DFT results

| Crystal | Symmetry | Method | Remark | P-wave velocity VP [km s⁻¹] | Minimum lattice thermal conductivity [W/mK] |
|---|---|---|---|---|---|
| Sr₂MgPd₄Sn₃ | P4̄m2 | r2SCAN | metallic, and in good metals electrons carry most of the heat | 3.70 | 0.46 |